DFT results

ordered FrBr0.8I0.2 in Immm was studied in r2SCAN meta-GGA, where its unit cell volume (20 atoms) equals 1085 Å³.

Within optB86b-vdW, SrCdO2 in P3121 is found to have a unit cell volume (Z = 3) of 217.0 Å³.